We ran r²SCAN on Mg4ZnS2Se3 [Imm2] (+1.5% biaxial strain in the (001) plane, other dimensions held) and found that its static relative permittivity is 7.3.

When orthorhombic SrI₂ [Pnma] is calculated with r2SCAN and r2SCAN+rVV10, the static relative permittivity is 6.5.

We ran r2SCAN+U and HSE06 on Ba2ZrVO6 [I4/mmm] and found that its static relative permittivity is 78.6.

We ran r2SCAN+D3(BJ) on rhombohedral BaB₂GeO₆ [R3̄] (ε_[0001] = -0.75%, uniaxial) and found that its static relative permittivity is 9.6.

We ran r2SCAN+rVV10 on orthorhombic RaCdSiS₄ [Ama2] and found that its static relative permittivity is 8.4.

We ran PBEsol+D3(BJ) on BeZn3Te4 [P-43m] (-0.75% biaxial strain in the (111) plane) and found that its static relative permittivity is 10.4.

We ran r2SCAN and HSE06 on tetragonal Ca₂NiN₂ [I4/mmm] and found that its static relative permittivity is 14.6.

Experiment gives Ba3MgTa2O9 (P-3m1) a static permittivity of 24 (ceramic, at 10 GHz). We ran revPBE+D3 on Ba3MgTa2O9 [P-3m1] and found that its static relative permittivity is 30.5.

We ran r2SCAN and PBEsol+U on monoclinic VP₄ [C2/c] and found that its static relative permittivity is 20.2.

When orthorhombic HgP₂ [Pna2₁] (ε_[001] = -1.5%, uniaxial) is calculated with r²SCAN, the static relative permittivity is 15.6.

When BaHfP2O8 [P-3m1] is calculated with r2SCAN+D3(BJ), the static relative permittivity is 11.3.

We ran PBEsol on rhombohedral KLaO₂ [R3m] and found that its static relative permittivity is 17.8.

We ran r2SCAN+U and HSE06 on orthorhombic Cr₂Mo₃O₁₂ and found that its static relative permittivity is 6.8.

We ran PBEsol on Mg2CuInSe4 [I-42m] (remark: doubtful) and found that its static relative permittivity is 10.4.

We ran PBEsol on RbMgAgTe2 [I-4m2] (+1% uniaxial strain along [001]) and found that its static relative permittivity is 11.6.

We ran r²SCAN on tetragonal Ba₃In₂O₆ [I4/mmm] and found that its static relative permittivity is 22.2.

In the lab, CaS (Fm-3m) shows a static permittivity of 9.3. We ran HSEsol on rocksalt CaS [Fm3̄m] and found that its static relative permittivity is 10.4.

We ran r²SCAN on monoclinic BaPt₄As₆ [C2/c] and found that its static relative permittivity is 24.8.

When rhombohedral ordered Sc₀.₅In₀.₅N [R3̄m] is calculated with PBEsol, the static relative permittivity is 42.4.

We ran PBEsol on monoclinic Mg₂Zn₄S₂TeSe₃ [C2] and found that its static relative permittivity is 9.3.

When rhombohedral Rb₂TiCl₆ [R3̄] (lattice parameters set to Rb₂ZrCl₆ values) is calculated with r²SCAN, the static relative permittivity is 7.9.

We ran r²SCAN on InAl3P2As2 [R3m] (at 2 GPa) and found that its static relative permittivity is 10.4.

When quartz-type BPO₄ [P3₁21] is calculated with r²SCAN, the static relative permittivity is 5.6.

When trigonal Mn₃Nb₆O₁₁ [P3̄m1] is calculated with r2SCAN+U, with HSE06's ε∞, the static relative permittivity is 14.0.